First-principles data

At the DFT-r2SCAN level, triclinic NbPdP8 [P-1] shows a magnetic moment of 0.00 μB per formula unit.
According to DFT-r2SCAN, orthorhombic La2Al3Si [Pmm2] has a magnetic moment of 0.00 μB per formula unit.
At the AM05 level, Mn3Si [Fm-3m] (remark: doubtful) shows a magnetic moment of 1.06 μB per formula unit.
According to DFT-r2SCAN, trigonal Sn2As12P7 [P-3] has a magnetic moment of 0.00 μB per formula unit.